At the DFT-HSE06 level, Mo4MnGaSe8 [No. 216] (-3% (111) biaxial strain) shows a magnetic moment of 0.29 Bohr magnetons per atom.
At the r2SCAN+U level, Li2GaMoF8 [No. 65] shows a magnetic moment of 0.25 Bohr magnetons per atom.
At the DFT-r2SCAN level, SrCa2GeS4 [P21/c] shows a magnetic moment of 0.00 Bohr magnetons per atom.
At the r2SCAN+U level, CaNiCrO(PO4)2 [No. 62] shows a magnetic moment of 0.00 Bohr magnetons per atom.
At the DFT-r2SCAN level, BaAlRuO6 [No. 149] shows a magnetic moment of 0.00 Bohr magnetons per atom.
According to HSEsol, Ce2PdPt5Al4 [Cmmm] (on the lattice of Ca2PdPt5Al4) has a magnetic moment of 0.17 Bohr magnetons per atom.
According to r2SCAN+U, Ba3Mn2ScO9 [No. 194] has a magnetic moment of 0.47 Bohr magnetons per atom.
According to r2SCAN+U+rVV10, Cr3Si4O12 [P21] (remark: the magnetic order is undecided) has a magnetic moment of 0.11 Bohr magnetons per atom.
At the rev-vdW-DF2 level, LiAuS [Fddd] shows a magnetic moment of 0.00 Bohr magnetons per atom.
At the DFT-r2SCAN level, Li2SrCr2Se5 [P3] (remark: the magnetic order is undecided) shows a magnetic moment of 0.60 Bohr magnetons per atom.
At the r2SCAN+D3(BJ) level, VSnPtSe6 [No. 8] (AFM stacking of FM (110) layers) shows a magnetic moment of 0.00 Bohr magnetons per atom.
According to r2SCAN+rVV10, RbEu2Cl6 [P-31m] has a magnetic moment of 1.44 Bohr magnetons per atom.
At the DFT-r2SCAN level, CsK2CuF6 [P21/c] shows a magnetic moment of 0.00 Bohr magnetons per atom.
At the DFT-r2SCAN level, Hf3TiFe8 [No. 160] (+1.5% (10-10) biaxial strain) (remark: doubtful) shows a magnetic moment of 1.22 Bohr magnetons per atom.
According to r2SCAN+rVV10, PdS2 [No. 227] has a magnetic moment of 0.00 Bohr magnetons per atom.
According to DFT-r2SCAN, La2CuIn8 [P4/mmm] has a magnetic moment of 0.00 Bohr magnetons per atom.
At the r2SCAN+U level, KGdCuO3 [C2/m] shows a magnetic moment of 0.00 Bohr magnetons per atom.
According to DFT-r2SCAN, Ac3AlVS7 [No. 173] has a magnetic moment of 0.00 Bohr magnetons per atom.
According to DFT (LDA), CoAu7Si2 [I4/mmm] has a magnetic moment of 0.19 Bohr magnetons per atom.
According to DFT-PBEsol, MnPtNi2N [No. 123] (ferromagnetic alignment) has a magnetic moment of 0.77 Bohr magnetons per atom.
At the DFT-r2SCAN level, Y2Nb2GeSi [P4mm] shows a magnetic moment of 0.23 Bohr magnetons per atom.
At the HSE06+D3 level, AgGa2P5 [No. 121] shows a magnetic moment of 0.00 Bohr magnetons per atom.
According to HSE06+D3(BJ), VPtS2Se2 [No. 6] has a magnetic moment of 0.20 Bohr magnetons per atom.
At the DFT-r2SCAN level, monoclinic Sr2CdWO6 shows a magnetic moment of 0.00 Bohr magnetons per atom.
At the r2SCAN+rVV10 level, AuVSe3 [No. 11] (remark: the magnetic order is undecided) shows a magnetic moment of 0.22 Bohr magnetons per atom.
At the r2SCAN+rVV10 level, Cs2ReCl4F2 [No. 12] shows a magnetic moment of 0.00 Bohr magnetons per atom.
According to r2SCAN+rVV10, LiSr6CoTa4O18 [No. 147] has a magnetic moment of 0.00 Bohr magnetons per atom.
According to DFT-r2SCAN, pyrochlore Pu2Zr2O7 has a magnetic moment of 0.91 Bohr magnetons per atom.
At the DFT-r2SCAN level, CoIr2Sn3 [No. 38] shows a magnetic moment of 0.00 Bohr magnetons per atom.
At the TASK level, MnSc2S2Se2 [No. 1] shows a magnetic moment of 0.71 Bohr magnetons per atom.
According to WC, MoCoPt2 [No. 25] (AFM ↑↓↑↓) has a magnetic moment of 0.00 Bohr magnetons per atom.
At the WC level, Co10NiPtAl4 [Imm2] (-4.5% uniaxial strain along [100]) shows a magnetic moment of 0.80 Bohr magnetons per atom.